First-principles data

When ScTa2C2 in C2/c is calculated with r2SCAN, the total DOS at the Fermi energy calculated with SOC is 0.34 per eV per atom and the cohesive energy E_c including the spin-orbit interaction is 7.53 eV per atom.
We ran r²SCAN+U on In2CrSbO8 in Cmmm and found that its magnetization M is 0.0 μB/atom.
When CdSiAs2(110) [I-42d] grown on MgGeP2(110) [I-42d] is calculated with r²SCAN+rVV10 (remark: not checked against measurements), the valence band offset ΔE_v (positive if lower in MgGeP2) is 0.54 eV and the conduction band offset ΔE_c (positive if lower in MgGeP2) is -0.03 eV.
When Sc4ZrPd5 in P4/mmm is calculated with MACE-MPA-0 (machine-learned potential), the formation energy per atom is -0.8 eV per atom.